## Li2LaCeF8 (I-4)
r²SCAN+U results
site moments (Ce): 0.95 μB